Calculated properties

P-type carriers in Ca4SbAsO [I4mm, tetragonal] was studied in r²SCAN + spin-orbit coupling, where its Seebeck coefficient S at T = 600 K and doping concentration 1e+18 cm⁻³ equals 538 uV/K, its Seebeck coefficient S at T = 600 K and doping concentration 1e+19 cm⁻³ equals 344 uV/K, its Seebeck coefficient S at T = 600 K and doping concentration 1e+20 cm⁻³ equals 177 uV/K and its Seebeck coefficient S at T = 600 K and doping concentration 1e+21 cm⁻³ equals 65 uV/K.

N-type conduction in CuAgSr2Se2F2 [P-4m2, tetragonal] was studied in r²SCAN + spin-orbit coupling, where its Seebeck coefficient S at T = 600 K and doping concentration 1e+18 cm⁻³ equals -432 uV/K, its Seebeck coefficient S at T = 600 K and doping concentration 1e+19 cm⁻³ equals -240 uV/K and its Seebeck coefficient S at T = 600 K and doping concentration 1e+20 cm⁻³ equals -88 uV/K.

P-type carriers in zinc gallium aluminum oxide ZnGaAlO4 [Imma, orthorhombic] was studied in HSE06 + spin-orbit coupling, where its Seebeck coefficient S at T = 600 K and doping concentration 1e+18 cm⁻³ equals 854 uV/K, its Seebeck coefficient S at T = 600 K and doping concentration 1e+19 cm⁻³ equals 655 uV/K, its Seebeck coefficient S at T = 600 K and doping concentration 1e+20 cm⁻³ equals 457 uV/K and its Seebeck coefficient S at T = 600 K and doping concentration 1e+21 cm⁻³ equals 263 uV/K.

P-type carriers in CrAg3O4Cl [P4/nmm, tetragonal] was studied in HSE06 + spin-orbit coupling, where its Seebeck coefficient S at T = 600 K and doping concentration 1e+18 cm⁻³ equals 734 uV/K, its Seebeck coefficient S at T = 600 K and doping concentration 1e+19 cm⁻³ equals 535 uV/K, its Seebeck coefficient S at T = 600 K and doping concentration 1e+20 cm⁻³ equals 337 uV/K and its Seebeck coefficient S at T = 600 K and doping concentration 1e+21 cm⁻³ equals 139 uV/K.

P-type carriers in potassium beryllium phosphide K4BeP2 [R-3m, rhombohedral] was studied in HSE06 + spin-orbit coupling, where its Seebeck coefficient S at T = 600 K and doping concentration 1e+18 cm⁻³ equals 817 uV/K, its Seebeck coefficient S at T = 600 K and doping concentration 1e+19 cm⁻³ equals 619 uV/K, its Seebeck coefficient S at T = 600 K and doping concentration 1e+20 cm⁻³ equals 420 uV/K and its Seebeck coefficient S at T = 600 K and doping concentration 1e+21 cm⁻³ equals 219 uV/K.

Electrons in Ti3GeO8 [C222] was studied in r²SCAN + spin-orbit coupling, where its Seebeck coefficient S at T = 600 K and doping concentration 1e+18 cm⁻³ equals -658 uV/K, its Seebeck coefficient S at T = 600 K and doping concentration 1e+19 cm⁻³ equals -460 uV/K, its Seebeck coefficient S at T = 600 K and doping concentration 1e+20 cm⁻³ equals -264 uV/K and its Seebeck coefficient S at T = 600 K and doping concentration 1e+21 cm⁻³ equals -85 uV/K.

Within r²SCAN + spin-orbit coupling, holes in Cd3BeTe4 [P-43m] is found to have a Seebeck coefficient S at T = 600 K and doping concentration 1e+18 cm⁻³ of 604 uV/K, a Seebeck coefficient S at T = 600 K and doping concentration 1e+19 cm⁻³ of 407 uV/K, a Seebeck coefficient S at T = 600 K and doping concentration 1e+20 cm⁻³ of 216 uV/K and a Seebeck coefficient S at T = 600 K and doping concentration 1e+21 cm⁻³ of 75 uV/K.

P-type carriers in calcium indium phosphide CaIn2P2 [P63/mmc, hexagonal] was studied in r²SCAN + spin-orbit coupling (remark: The undoped crystal's own electrons and holes change the coefficient by 10 μV/K or more up to 10¹⁸ per cm³ at 900 K, and the second set's often at heavier doping and lower temperature too. Those values hang on the gap, and on giving electrons and holes the same relaxation time. r2SCAN usually makes a gap too narrow), where its Seebeck coefficient S at T = 600 K and doping concentration 1e+18 cm⁻³ equals 447 uV/K, its Seebeck coefficient S at T = 600 K and doping concentration 1e+19 cm⁻³ equals 254 uV/K and its Seebeck coefficient S at T = 600 K and doping concentration 1e+20 cm⁻³ equals 93 uV/K.

P-type carriers in calcium-ferrite-type Ga2CaO4 was studied in r²SCAN + spin-orbit coupling, where its Seebeck coefficient S at T = 600 K and doping concentration 1e+18 cm⁻³ equals 833 uV/K, its Seebeck coefficient S at T = 600 K and doping concentration 1e+19 cm⁻³ equals 634 uV/K, its Seebeck coefficient S at T = 600 K and doping concentration 1e+20 cm⁻³ equals 436 uV/K and its Seebeck coefficient S at T = 600 K and doping concentration 1e+21 cm⁻³ equals 240 uV/K.

N-type conduction in indium tin selenide InSnSe3 [P-1, triclinic] was studied in HSE06 + spin-orbit coupling, where its Seebeck coefficient S at T = 600 K and doping concentration 1e+18 cm⁻³ equals 4 uV/K, its Seebeck coefficient S at T = 600 K and doping concentration 1e+19 cm⁻³ equals 4 uV/K, its Seebeck coefficient S at T = 600 K and doping concentration 1e+20 cm⁻³ equals 4 uV/K and its Seebeck coefficient S at T = 600 K and doping concentration 1e+21 cm⁻³ equals -4 uV/K.

Within r²SCAN + spin-orbit coupling, p-type carriers in Ba3P2Se4O4 [P-1, triclinic] is found to have a Seebeck coefficient S at T = 600 K and doping concentration 1e+18 cm⁻³ of 581 uV/K, a Seebeck coefficient S at T = 600 K and doping concentration 1e+19 cm⁻³ of 383 uV/K, a Seebeck coefficient S at T = 600 K and doping concentration 1e+20 cm⁻³ of 188 uV/K and a Seebeck coefficient S at T = 600 K and doping concentration 1e+21 cm⁻³ of 50 uV/K.

Within HSE06 + spin-orbit coupling, electrons in ZrSnTe [P4/nmm] is found to have a Seebeck coefficient S at T = 600 K and doping concentration 1e+18 cm⁻³ of 16 uV/K, a Seebeck coefficient S at T = 600 K and doping concentration 1e+19 cm⁻³ of 15 uV/K and a Seebeck coefficient S at T = 600 K and doping concentration 1e+21 cm⁻³ of -41 uV/K.

Within HSE06 + spin-orbit coupling, n-type conduction in PdSeO4 [C2/c, monoclinic] is found to have a Seebeck coefficient S at T = 600 K and doping concentration 1e+18 cm⁻³ of -814 uV/K, a Seebeck coefficient S at T = 600 K and doping concentration 1e+19 cm⁻³ of -616 uV/K, a Seebeck coefficient S at T = 600 K and doping concentration 1e+20 cm⁻³ of -418 uV/K and a Seebeck coefficient S at T = 600 K and doping concentration 1e+21 cm⁻³ of -220 uV/K.

Holes in La4PdO7 [C2/m] was studied in r²SCAN + spin-orbit coupling (remark: The undoped crystal's own electrons and holes change the coefficient by 10 μV/K or more up to 10¹⁸ per cm³ at 600 K and up to 10²⁰ at 900 K, and the second set's often at heavier doping and lower temperature too. Those values, of which some even have their sign reversed, hang on the gap, and on giving electrons and holes the same relaxation time. r2SCAN usually makes a gap too narrow. HSE06 gives these bands a gap of 2.17 eV), where its Seebeck coefficient S at T = 600 K and doping concentration 1e+18 cm⁻³ equals 250 uV/K, its Seebeck coefficient S at T = 600 K and doping concentration 1e+19 cm⁻³ equals 534 uV/K, its Seebeck coefficient S at T = 600 K and doping concentration 1e+20 cm⁻³ equals 344 uV/K and its Seebeck coefficient S at T = 600 K and doping concentration 1e+21 cm⁻³ equals 144 uV/K.

N-type conduction in gold sulfide Au2S [Pn-3m, cubic] was studied in HSE06 + spin-orbit coupling, where its Seebeck coefficient S at T = 600 K and doping concentration 1e+18 cm⁻³ equals -481 uV/K, its Seebeck coefficient S at T = 600 K and doping concentration 1e+19 cm⁻³ equals -288 uV/K and its Seebeck coefficient S at T = 600 K and doping concentration 1e+20 cm⁻³ equals -135 uV/K.

P-type carriers in silver scandium fluoride AgScF4 [P21/c, monoclinic] was studied in r²SCAN + spin-orbit coupling, where its Seebeck coefficient S at T = 600 K and doping concentration 1e+18 cm⁻³ equals 763 uV/K, its Seebeck coefficient S at T = 600 K and doping concentration 1e+19 cm⁻³ equals 565 uV/K, its Seebeck coefficient S at T = 600 K and doping concentration 1e+20 cm⁻³ equals 368 uV/K and its Seebeck coefficient S at T = 600 K and doping concentration 1e+21 cm⁻³ equals 179 uV/K.

Within r²SCAN + spin-orbit coupling, electrons in Bi3InTa4O16 [P1] is found to have a Seebeck coefficient S at T = 600 K and doping concentration 1e+18 cm⁻³ of -707 uV/K, a Seebeck coefficient S at T = 600 K and doping concentration 1e+19 cm⁻³ of -508 uV/K, a Seebeck coefficient S at T = 600 K and doping concentration 1e+20 cm⁻³ of -311 uV/K and a Seebeck coefficient S at T = 600 K and doping concentration 1e+21 cm⁻³ of -118 uV/K.

P-type carriers in CdGeAsP [I212121, orthorhombic] was studied in HSE06 + spin-orbit coupling, where its Seebeck coefficient S at T = 600 K and doping concentration 1e+18 cm⁻³ equals 539 uV/K, its Seebeck coefficient S at T = 600 K and doping concentration 1e+19 cm⁻³ equals 348 uV/K, its Seebeck coefficient S at T = 600 K and doping concentration 1e+20 cm⁻³ equals 189 uV/K and its Seebeck coefficient S at T = 600 K and doping concentration 1e+21 cm⁻³ equals 83 uV/K.

N-type conduction in Ca2PN3 [Cmce, orthorhombic] was studied in HSE06 + spin-orbit coupling, where its Seebeck coefficient S at T = 600 K and doping concentration 1e+18 cm⁻³ equals -570 uV/K, its Seebeck coefficient S at T = 600 K and doping concentration 1e+19 cm⁻³ equals -375 uV/K, its Seebeck coefficient S at T = 600 K and doping concentration 1e+20 cm⁻³ equals -205 uV/K and its Seebeck coefficient S at T = 600 K and doping concentration 1e+21 cm⁻³ equals -97 uV/K.

N-type conduction in magnesium aluminum telluride MgAl2Te4 [I-4, tetragonal] was studied in HSE06 + spin-orbit coupling, where its Seebeck coefficient S at T = 600 K and doping concentration 1e+18 cm⁻³ equals -628 uV/K, its Seebeck coefficient S at T = 600 K and doping concentration 1e+19 cm⁻³ equals -430 uV/K, its Seebeck coefficient S at T = 600 K and doping concentration 1e+20 cm⁻³ equals -243 uV/K and its Seebeck coefficient S at T = 600 K and doping concentration 1e+21 cm⁻³ equals -102 uV/K.

Holes in La3BiO3 [C2/m] was studied in r²SCAN + spin-orbit coupling (remark: The undoped crystal's own electrons and holes change the coefficient by 10 μV/K or more up to 10¹⁸ per cm³ at 600 K and up to 10¹⁹ at 900 K, and the second set's often at heavier doping and lower temperature too. Those values hang on the gap, and on giving electrons and holes the same relaxation time. r2SCAN usually makes a gap too narrow. HSE06 gives these bands a gap of 0.89 eV), where its Seebeck coefficient S at T = 600 K and doping concentration 1e+18 cm⁻³ equals 588 uV/K, its Seebeck coefficient S at T = 600 K and doping concentration 1e+19 cm⁻³ equals 416 uV/K, its Seebeck coefficient S at T = 600 K and doping concentration 1e+20 cm⁻³ equals 230 uV/K and its Seebeck coefficient S at T = 600 K and doping concentration 1e+21 cm⁻³ equals 65 uV/K.

P-type carriers in K2Se2O7 [C2/c, monoclinic] was studied in r²SCAN + spin-orbit coupling (remark: The holes are so heavy that they may hop rather than move in bands, which the calculation assumes), where its Seebeck coefficient S at T = 600 K and doping concentration 1e+18 cm⁻³ equals 840 uV/K, its Seebeck coefficient S at T = 600 K and doping concentration 1e+19 cm⁻³ equals 641 uV/K, its Seebeck coefficient S at T = 600 K and doping concentration 1e+20 cm⁻³ equals 443 uV/K and its Seebeck coefficient S at T = 600 K and doping concentration 1e+21 cm⁻³ equals 245 uV/K.

Holes in CaGeF6 [R-3] was studied in HSE06 + spin-orbit coupling (remark: The holes are so heavy that they may hop rather than move in bands, which the calculation assumes), where its Seebeck coefficient S at T = 600 K and doping concentration 1e+18 cm⁻³ equals 968 uV/K, its Seebeck coefficient S at T = 600 K and doping concentration 1e+19 cm⁻³ equals 770 uV/K, its Seebeck coefficient S at T = 600 K and doping concentration 1e+20 cm⁻³ equals 571 uV/K and its Seebeck coefficient S at T = 600 K and doping concentration 1e+21 cm⁻³ equals 373 uV/K.

Within HSE06 + spin-orbit coupling, n-type conduction in Ca3SeS2 [P-3m1, trigonal] is found to have a Seebeck coefficient S at T = 600 K and doping concentration 1e+18 cm⁻³ of -584 uV/K, a Seebeck coefficient S at T = 600 K and doping concentration 1e+19 cm⁻³ of -386 uV/K, a Seebeck coefficient S at T = 600 K and doping concentration 1e+20 cm⁻³ of -197 uV/K and a Seebeck coefficient S at T = 600 K and doping concentration 1e+21 cm⁻³ of -61 uV/K.